DFT results

Formula	Symmetry	Case	Theory	Heat of formation [eV atom⁻¹]
Na3SbSe3	P213	-	r2SCAN+rVV10	-0.99
SrPd(PO4)2	No. 15	-	DFT-r2SCAN	-2.17
Cu15Se8	No. 31	-	DFT-r2SCAN	-0.12
WRu3Si4	No. 146	-	optB88-vdW	-0.36
Na16Hg3Te8	R3m	-	r2SCAN+rVV10	-0.96
Cu3Co2PtNi2	No. 69	-	DFT-r2SCAN	0.01
HfSiGe2O8	C2/m	C2/m order with 33% unlike pairs	DFT-HSE06	-2.38
ScNiGa5	No. 123	-	DFT (LDA)	-0.51